DFT results

| Compound | Space group | Case | Method | Result |
|---|---|---|---|---|
| tetragonal HgMgSi2As4 | I-4 | - | r²SCAN | hole mass (in the ab plane) 0.56 m_e; hole mass (along c) 0.41 m_e |
| trigonal CaSr2O3 | P-3m1 | Eu atom occupying a Ca lattice site (Eu(Ca)) | r²SCAN with HSE06 band edges | emission width at 300 K (hole capture at charge 0) 0.60 eV |